* monoclinic Hg3SeTe2 (space group Cm), Cm order: PET-MAD-S 1.6+D3(BJ) (machine-learned potential) total-energy difference E − E(ordered Cc) 3.784 meV per atom